DFT (PBEsol) predicts that hexagonal HfAgZn (P-62m, #189) has a unit cell volume (9 atoms) of 153.4 Å³.
SevenNet-0 (machine-learned potential) gives monoclinic SnSi2Ge3 (C2/m, #12) a unit cell volume of 581.5 Å³ and a number of atoms in the cell of 24.
DFT (PBEsol) predicts that rhombohedral MgSn2Sb2 (R-3m, #166) has a unit cell volume (hexagonal axes) of 415.1 Å³ and a number of formula units Z of 3.
PET-MAD-S 1.6 (machine-learned potential) predicts that orthorhombic SrZn2GaSn (Imm2, #44) has a unit cell volume (Z = 2) of 219.2 Å³.
HSE06+D3 predicts that CsBeAl2SbTe3 (C2221) has a unit cell volume (Z = 4) of 943.0 Å³.
DFT (PBEsol) gives BaSrScFeO6 (F-43m) (remark: not the ground state) a unit cell volume of 484.1 Å³ and a number of atoms in the cell of 40.
DFT (r2SCAN) predicts that tetragonal SnGeSi2 (I-42d, #122) has a unit cell volume of 385.6 Å³ and a number of atoms in the cell of 16.
HSE06+D3 predicts that cubic Cu3CdTi4O12 (Im-3, #204) has a unit cell volume of 392.0 Å³ and a number of formula units Z of 2.
r2SCAN+rVV10 gives trigonal YAuSe2 (P3m1, #156) a unit cell volume of 101.4 Å³ and a number of formula units Z of 1.
DFT (r2SCAN) gives trigonal Ti3Zn2N2 (P-3m1, #164) a unit cell volume of 85.61 Å³, a number of formula units Z of 1 and a volume per atom of 12.23 Å³.
DFT (r2SCAN) gives Fe3Al (Fm-3m) a unit cell volume of 193.2 Å³ and a number of formula units Z of 4.
DFT (r2SCAN) predicts that orthorhombic Ru3Co4Rh (Pmm2, #25) has a unit cell volume of 98.67 Å³ and a number of atoms in the cell of 8.